[r2SCAN+rVV10] La4Sb2N2S [C2/m]: colour CIELAB (L*) = 64, colour CIELAB (a*) = -1, colour CIELAB (b*) = -3, colour CIELAB (C*) = 3
[r2SCAN] ZrNb3 [Cmcm, #63]: colour CIELAB (L*) = 79, colour CIELAB (a*) = 4, colour CIELAB (b*) = 3, colour CIELAB (C*) = 5
[r2SCAN+rVV10] Y3PdTe2 [C2/m, #12]: colour CIELAB (L*) = 59, colour CIELAB (a*) = -1, colour CIELAB (b*) = -9, colour CIELAB (C*) = 9
[r2SCAN] LiSr2Ge3 [Fmmm, #69]: colour CIELAB (L*) = 69, colour CIELAB (a*) = 1, colour CIELAB (b*) = -1, colour CIELAB (C*) = 1
[r2SCAN] Au7Zn2Ga2 [Imm2, #44]: colour CIELAB (L*) = 88, colour CIELAB (a*) = 1, colour CIELAB (b*) = 2, colour CIELAB (C*) = 3
[r2SCAN] Sr2Mg7 [R-3m, #166]: colour CIELAB (L*) = 89, colour CIELAB (a*) = -2, colour CIELAB (b*) = 3, colour CIELAB (C*) = 3
[r2SCAN] Hf2VIr3 [R-3m, #166]: colour CIELAB (L*) = 81, colour CIELAB (a*) = -1, colour CIELAB (b*) = -1, colour CIELAB (C*) = 1
[r2SCAN] Ti3Pd5 [Ibam, #72]: colour CIELAB (L*) = 77, colour CIELAB (a*) = -1, colour CIELAB (b*) = 1, colour CIELAB (C*) = 1
[r2SCAN] Cu2InSi [P21/m, #11]: colour CIELAB (L*) = 85, colour CIELAB (a*) = 1, colour CIELAB (b*) = -2, colour CIELAB (C*) = 2
[r2SCAN] LaAmO4 [R-3m, #166]: colour CIELAB (L*) = 51, colour CIELAB (a*) = 5, colour CIELAB (b*) = 5, colour CIELAB (C*) = 7
[r2SCAN] Y3ScCu4 [P4/mmm, #123]: colour CIELAB (L*) = 70, colour CIELAB (a*) = 1, colour CIELAB (b*) = 8, colour CIELAB (C*) = 8
[r2SCAN] Hf8Pd3Zn [P4/mmm, #123]: colour CIELAB (L*) = 78, colour CIELAB (a*) = 5, colour CIELAB (b*) = -1, colour CIELAB (C*) = 5
[r2SCAN] PtAuSb [C2/m, #12]: colour CIELAB (L*) = 85, colour CIELAB (a*) = 0.00, colour CIELAB (b*) = 5, colour CIELAB (C*) = 5
[r2SCAN] La2RhPd2 [Amm2]: colour CIELAB (L*) = 74, colour CIELAB (a*) = 1, colour CIELAB (b*) = -2, colour CIELAB (C*) = 2
[r2SCAN] ordered Mg0.5Zn0.5Zr [Cm, #8]: colour CIELAB (L*) = 80, colour CIELAB (a*) = -1, colour CIELAB (b*) = 3, colour CIELAB (C*) = 4
[r2SCAN] V2WCr3 [Cmmm]: colour CIELAB (L*) = 81, colour CIELAB (a*) = -2, colour CIELAB (b*) = 0.00, colour CIELAB (C*) = 2